Computed values

Formula; Symmetry; System; Method; Remark; Result
wolframite-type InVO4; P2/c; holes in the valence band; HSE06 with spin–orbit coupling; -; "Seebeck coefficient (1e+18 cm⁻³ doping, 300 K) 610 μV K⁻¹; Seebeck coefficient (1e+19 cm⁻³ doping, 300 K) 414 μV K⁻¹; Seebeck coefficient (1e+20 cm⁻³ doping, 300 K) 233 μV K⁻¹; Seebeck coefficient (1e+21 cm⁻³ doping, 300 K) 96 μV K⁻¹"
Cu2HfSe3; C2/m; holes in the valence band; r²SCAN with spin–orbit coupling; The undoped crystal's own electrons and holes change the coefficient by 10 μV/K or more up to 10¹⁸ per cm³ at 600 K and up to 10¹⁹ at 900 K, and the second set's often at heavier doping and lower temperature too. Those values, of which some even have their sign reversed, hang on the gap, and on giving electrons and holes the same relaxation time. r2SCAN usually makes a gap too narrow; "Seebeck coefficient (1e+18 cm⁻³ doping, 300 K) 535 μV K⁻¹; Seebeck coefficient (1e+19 cm⁻³ doping, 300 K) 342 μV K⁻¹; Seebeck coefficient (1e+20 cm⁻³ doping, 300 K) 174 μV K⁻¹; Seebeck coefficient (1e+21 cm⁻³ doping, 300 K) 71 μV K⁻¹"
ScTaO4; P21/c; conduction electrons; r²SCAN with spin–orbit coupling; -; "Seebeck coefficient (1e+18 cm⁻³ doping, 300 K) -515 μV K⁻¹; Seebeck coefficient (1e+19 cm⁻³ doping, 300 K) -320 μV K⁻¹; Seebeck coefficient (1e+20 cm⁻³ doping, 300 K) -150 μV K⁻¹; Seebeck coefficient (1e+21 cm⁻³ doping, 300 K) -33 μV K⁻¹"
beta-BaZr(PO4)2; -; holes in the valence band; HSE06 with spin–orbit coupling; The holes are so heavy that they may hop rather than move in bands, which the calculation assumes; "Seebeck coefficient (1e+18 cm⁻³ doping, 300 K) 816 μV K⁻¹; Seebeck coefficient (1e+19 cm⁻³ doping, 300 K) 618 μV K⁻¹; Seebeck coefficient (1e+20 cm⁻³ doping, 300 K) 419 μV K⁻¹; Seebeck coefficient (1e+21 cm⁻³ doping, 300 K) 221 μV K⁻¹"
SrZnO2; P3121; holes in the valence band; r²SCAN with spin–orbit coupling; -; "Seebeck coefficient (1e+18 cm⁻³ doping, 300 K) 725 μV K⁻¹; Seebeck coefficient (1e+19 cm⁻³ doping, 300 K) 528 μV K⁻¹; Seebeck coefficient (1e+20 cm⁻³ doping, 300 K) 334 μV K⁻¹; Seebeck coefficient (1e+21 cm⁻³ doping, 300 K) 162 μV K⁻¹"
Na2PtH4; I4/mmm; holes in the valence band; HSE06 with spin–orbit coupling; -; "Seebeck coefficient (1e+18 cm⁻³ doping, 300 K) 713 μV K⁻¹; Seebeck coefficient (1e+19 cm⁻³ doping, 300 K) 515 μV K⁻¹; Seebeck coefficient (1e+20 cm⁻³ doping, 300 K) 317 μV K⁻¹; Seebeck coefficient (1e+21 cm⁻³ doping, 300 K) 125 μV K⁻¹"
HfAuIn; F-43m; conduction electrons; HSE06 with spin–orbit coupling; -; "Seebeck coefficient (1e+18 cm⁻³ doping, 300 K) -486 μV K⁻¹; Seebeck coefficient (1e+19 cm⁻³ doping, 300 K) -291 μV K⁻¹; Seebeck coefficient (1e+20 cm⁻³ doping, 300 K) -118 μV K⁻¹; Seebeck coefficient (1e+21 cm⁻³ doping, 300 K) -32 μV K⁻¹"
Mg3Zr2TiN6; C2/m; holes in the valence band; r²SCAN with spin–orbit coupling; The undoped crystal's own electrons and holes change the coefficient by 10 μV/K or more up to 10¹⁸ per cm³ at 900 K, and the second set's often at heavier doping and lower temperature too. Those values hang on the gap, and on giving electrons and holes the same relaxation time. r2SCAN usually makes a gap too narrow. HSE06 gives these bands a gap of 1.72 eV; "Seebeck coefficient (1e+18 cm⁻³ doping, 300 K) 537 μV K⁻¹; Seebeck coefficient (1e+19 cm⁻³ doping, 300 K) 346 μV K⁻¹; Seebeck coefficient (1e+20 cm⁻³ doping, 300 K) 189 μV K⁻¹; Seebeck coefficient (1e+21 cm⁻³ doping, 300 K) 78 μV K⁻¹"
ZnGa2Se4; P-42m; holes in the valence band; r²SCAN with spin–orbit coupling; -; "Seebeck coefficient (1e+18 cm⁻³ doping, 300 K) 539 μV K⁻¹; Seebeck coefficient (1e+19 cm⁻³ doping, 300 K) 349 μV K⁻¹; Seebeck coefficient (1e+20 cm⁻³ doping, 300 K) 190 μV K⁻¹; Seebeck coefficient (1e+21 cm⁻³ doping, 300 K) 72 μV K⁻¹"
ZnInGeAs3; Cm; conduction electrons; HSE06 with spin–orbit coupling; -; "Seebeck coefficient (1e+18 cm⁻³ doping, 300 K) -127 μV K⁻¹; Seebeck coefficient (1e+19 cm⁻³ doping, 300 K) -101 μV K⁻¹; Seebeck coefficient (1e+20 cm⁻³ doping, 300 K) -55 μV K⁻¹"
ZnAlON; Pmc21; conduction electrons; r²SCAN with spin–orbit coupling; -; "Seebeck coefficient (1e+18 cm⁻³ doping, 300 K) -330 μV K⁻¹; Seebeck coefficient (1e+19 cm⁻³ doping, 300 K) -149 μV K⁻¹; Seebeck coefficient (1e+20 cm⁻³ doping, 300 K) -40 μV K⁻¹"
BaCaAl4O8; P-31m; electrons; HSE06 with spin–orbit coupling; -; "Seebeck coefficient (1e+18 cm⁻³ doping, 300 K) -376 μV K⁻¹; Seebeck coefficient (1e+19 cm⁻³ doping, 300 K) -188 μV K⁻¹; Seebeck coefficient (1e+20 cm⁻³ doping, 300 K) -54 μV K⁻¹"